CCSD(T) embedded in RPA+ run on zinc-blende ZnS, vacancy-mediated Li diffusion on the Zn sublattice, 3- charge state (remark: The guest and the vacancy have formal charges of one sign, so they may repel, and be kept together only by the definition; this method missed its lab check) finished: ΔE_m for three-dimensional migration = 1.20 eV
r²SCAN run on intermetallic CaRuRh2Ga4 (space group R-3m) finished: bulk modulus = 103 GPa
r²SCAN run on Fe2CoAuN (iron cobalt gold nitride) (space group P4/mmm) finished: relative change in magnetic moment per unit volumetric strain, (dM/M)/(dV/V) = 0.57, incompressibility K = 194 GPa
r2SCAN+U run on Zn3Mn2Ta6O20 (space group P1) finished: electron effective mass perpendicular to the ab plane = 0.60 m₀, effective mass m_n* for electrons 20° away from [1−10] = 0.93 m₀, effective mass m_n* for electrons 19° away from [110] = 2.1 m₀
r2SCAN+rVV10 run on Rb2PuBr6 (rubidium plutonium bromide) (space group P4/mnc) finished: E_form = -1.8 eV/atom
r2SCAN+U run on Ca2LaMn3O9 (calcium lanthanum manganese oxide) (space group Pnma) finished: E_form = -2.7 eV/atom
r²SCAN run on Zr2Fe3Si (zirconium iron silicide) (space group P6_3/mmc) finished: lattice vibrational free energy at 50 K = 40 meV/atom, lattice vibrational free energy at 100 K = 38 meV/atom, lattice vibrational free energy at 200 K = 26 meV/atom, lattice vibrational free energy at 298 K = 3 meV/atom, lattice vibrational free energy at 600 K = -108 meV/atom, lattice vibrational free energy at 1000 K = -314 meV/atom
GGA-PBEsol run on intermetallic CoNiCuSn2 (space group P3m1), +2% biaxial strain in the (11-20) plane, other dimensions held finished: theoretical E_gap = 0.0 eV